Simulation summary

At the DFT-PBEsol level, monoclinic Sr₂Bi₂O₂Te₃ in C2/m shows a unit cell volume of 494.4 Å³ and a number of atoms in the cell of 18. At the r2SCAN+rVV10 level, triclinic boron trioxide in P1 shows a volume of the conventional unit cell (20 atoms) of 273.8 Å³.